## TiCoRuZn (F4̄3m)
DFT (r2SCAN) results
total spin moment: 0.00 μB per formula unit

## Pr₄Sc₅Rh₇O₂₄ (P2₁)
DFT (r2SCAN) results
remark: 4f moments left out
magnetic moment: 0.00 μB/formula unit